Calculated properties

compound, space group, case, expt., functional, remark, result
Ta3H2, Cccm, -, -, r²SCAN+rVV10, -, incompressibility 219 GPa
4H-silicon carbide, P63mc, "Sr_Si center, crystallographic site 2a located at 0, 0, 0", -, HSE06, -, (2-/1-) defect level above the top of the valence band 1.81 eV; (2-/1-) defect level below the bottom of the conduction band 1.34 eV
gallium dichloride, Pnna, -, -, r²SCAN+rVV10, -, energy spacing of the two uppermost valence bands 0.00 eV
NiPt intermetallic, P4/nmm, -, -, r2SCAN, -, Ni 3d partial density of states at the Fermi level per eV per Ni atom 0.87; Pt 5d partial density of states at the Fermi level per eV per Pt atom 0.63
In2SbPS6, Pmn21, -, -, PBEsol, -, atomic volume 22.9 Å³ per atom
HgMnSeTe, P-4m2, -, -, LAK, not the ground state, calculated bandgap energy 0.25 eV
BaSrAg2Te2F2, P4mm, -, -, r²SCANh, -, calculated bandgap energy 2.46 eV
BaFeF5, P21/c, -, BaFeF5 (phase not stated): Curie-Weiss temperature = -78 K (magnetic susceptibility), r²SCAN+U, -, Curie–Weiss θ -120 K
SrPt6Ga12, R-3m, -, -, r2SCAN, -, R(450 nm) 59 %; R(550 nm) 57 %; R(633 nm) 59 %; R(650 nm) 59 %
cesium silver fluoride (Cs2AgF4), I4/mmm, -, -, r2SCAN, -, interband contribution to ε_2 at 3 eV 0.35; interband contribution to ε_2 at 5 eV 0.08
calcite-type indium borate, R-3c, +2% strain applied along the [1-100] axis, -, LDA, -, calculated E_g^dir 3.117 eV
LiCaHg, Cmcm, -, -, r2SCAN, -, principal EFG component V_zz at the Li site 0.13 ×10²¹ V/m²; η of the EFG at Li 0.13; modulus of the lithium nuclear quadrupole coupling e²Qq/h 0.124 MHz; highest nuclear quadrupole resonance frequency of lithium 0.062 MHz; principal EFG component V_zz at the Ca site -0.90 ×10²¹ V/m²; η of the EFG at Ca 0.21